With r2SCAN meta-GGA, we obtain for Ca5Ga (P4/mmm, #123) an interband ε_2 at 0.5 eV of 98, an interband ε_2 at 0.75 eV of 32, an interband ε_2 at 1 eV of 15, an interband ε_2 at 1.25 eV of 13, an interband ε_2 at 1.5 eV of 10 and an interband ε_2 at 2 eV of 4.7.

With r2SCAN meta-GGA, we obtain for Y2Cu2Au (P4/mbm, #127) an interband ε_2 at 3 eV of 7.0 and an interband ε_2 at 5 eV of 6.5.

With r2SCAN meta-GGA, we obtain for RhPdCuGa (F-43m, #216) an interband ε_2 at 3 eV of 11 and an interband ε_2 at 5 eV of 5.3.

With r2SCAN meta-GGA, we obtain for Y2Al (Pnma, #62) an interband ε_2 at 3 eV of 12 and an interband ε_2 at 5 eV of 5.8.

With r2SCAN meta-GGA, we obtain for Zr8Sb (I4/mmm, #139) an interband ε_2 at 3 eV of 17 and an interband ε_2 at 5 eV of 7.5.

Calculations on Sc4SnGeC2 (P-6m2, #187) with r2SCAN meta-GGA yield an interband ε_2 at 3 eV of 9.6 and an interband ε_2 at 5 eV of 7.3.

With r2SCAN meta-GGA, we obtain for Zr3TiNb3N8 (R-3m, #166) an interband ε_2 at 0.5 eV of 69, an interband ε_2 at 0.75 eV of 41, an interband ε_2 at 1 eV of 27, an interband ε_2 at 1.25 eV of 16, an interband ε_2 at 1.5 eV of 13 and an interband ε_2 at 2 eV of 4.8.

With r2SCAN meta-GGA, we obtain for BaPt2O4 (I41/a, #88) an interband ε_2 at 3 eV of 1.5 and an interband ε_2 at 5 eV of 3.7.

Calculations on SrAgBi (Pnma, #62) with r2SCAN+rVV10 yield an interband ε_2 at 3 eV of 17 and an interband ε_2 at 5 eV of 5.0.

With r2SCAN meta-GGA, we obtain for CaPdAs2 (Cmcm, #63) an interband ε_2 at 3 eV of 7.2 and an interband ε_2 at 5 eV of 7.6.

Calculations on Ca3Mg7Au4 (C2/m) with r2SCAN meta-GGA yield an interband ε_2 at 3 eV of 4.2 and an interband ε_2 at 5 eV of 3.8.

Calculations on Fe2Ge (I4/mmm, #139) with r2SCAN meta-GGA yield an interband ε_2 at 3 eV of 12 and an interband ε_2 at 5 eV of 8.7.

Calculations on Ag2TeSe4 (Pbam, #55) with r2SCAN+rVV10 yield an interband ε_2 at 0.5 eV of 48, an interband ε_2 at 0.75 eV of 30, an interband ε_2 at 1 eV of 24, an interband ε_2 at 1.25 eV of 19, an interband ε_2 at 1.5 eV of 16 and an interband ε_2 at 2 eV of 13.

With r2SCAN meta-GGA, we obtain for CoNiPd6 (P4/mmm) an interband ε_2 at 0.5 eV of 82, an interband ε_2 at 0.75 eV of 48, an interband ε_2 at 1 eV of 44, an interband ε_2 at 1.25 eV of 36, an interband ε_2 at 1.5 eV of 29 and an interband ε_2 at 2 eV of 19.

With r2SCAN meta-GGA, we obtain for ScPt5Ge (P4/mmm, #123) an interband ε_2 at 0.5 eV of 8.4, an interband ε_2 at 0.75 eV of 14, an interband ε_2 at 1 eV of 15, an interband ε_2 at 1.25 eV of 18, an interband ε_2 at 1.5 eV of 24 and an interband ε_2 at 2 eV of 41.

With r2SCAN meta-GGA, we obtain for BaSr2Ga4 (Immm) an interband ε_2 at 0.5 eV of 25, an interband ε_2 at 0.75 eV of 20, an interband ε_2 at 1 eV of 18, an interband ε_2 at 1.25 eV of 18, an interband ε_2 at 1.5 eV of 18 and an interband ε_2 at 2 eV of 13.